Simulation summary

Crystal; Space group; Functional; Result
C11b Cr2Al; I4/mmm; LDA; "unit cell volume (Z = 2) 71.32 Å³; volume per atom 11.89 Å³"
Ag3Br12Ca4Cs; Im-3; r2SCAN+rVV10; "unit cell volume 1226 Å³; number of atoms in the cell 40; volume per atom 30.66 Å³"
BiS4Sb3Te2; Cm; PET-OMAD-S+D3(BJ) (machine-learned potential); "unit cell volume 501.6 Å³; number of formula units Z 2"
AgBaGe; P-6m2; OFR2; "unit cell volume 83.54 Å³; number of formula units Z 1; volume per atom 27.85 Å³"
Fe3N4; Fd-3m; PBEsol; unit cell volume (56 atoms) 482.1 Å³
CsTl2CrCl6; P21/c; r2SCAN+U+rVV10; "unit cell volume 587.0 Å³; number of atoms in the cell 20; volume per atom 29.35 Å³"
CoGe3Lu; I4mm; HSE06; unit cell volume (Z = 2) 170.0 Å³
La3PtTe2; I4/mmm; r²SCAN; "unit cell volume 392.3 Å³; number of atoms in the cell 12; volume per atom 32.69 Å³"
Al4AuRuY2; Amm2; r²SCAN; unit cell volume (Z = 2) 309.4 Å³
PbHf6Ta2Sb4S24; P-31m; r²SCAN; "unit cell volume 986.0 Å³; number of atoms in the cell 37"
Al7Mo6; R-3m; PBEsol; "unit cell volume (hexagonal axes, Z = 3) 571.8 Å³; volume per atom 14.66 Å³"
Ti2TaNi; P4/mmm; PET-OMat-S (machine-learned potential); unit cell volume (Z = 1) 62.53 Å³
Co6CuFe4Zr; P4/mmm; PBE; "unit cell volume 146.5 Å³; number of formula units Z 1"
C4N4NiZn; I-4m2; r²SCAN; "unit cell volume 349.2 Å³; number of atoms in the cell 20"
OsPSb; Pmn21; vdW-DF3-opt2; "unit cell volume 108.8 Å³; number of formula units Z 2"
Co9CuPd2; Immm; GAM; unit cell volume (Z = 2) 291.7 Å³